(110) Ca3Ag2Zn surface in No. 123, film thickness 10.2 Å; r2SCAN meta-GGA; surface energy γ: 0.67 J/m2